crystal	space group	functional	result
calcium zirconium tantalum nitride (Ca2ZrTaN4)	P2/m	DFT-r2SCAN	modulus of elasticity in shear 147 GPa; elastic modulus (E) 352 GPa; Poisson's ratio 0.20; density 6.73 g/cm^3; bulk modulus 194 GPa; universal anisotropy factor AU 0.06
InGa3O6	Cm	DFT-PBEsol	E_f -1.81 eV atom⁻¹